Simulation summary

Formula, Symmetry, Functional, Distance to the next valence band [eV]
InYSe2, "R3m, #160", r2SCAN+rVV10, 1.27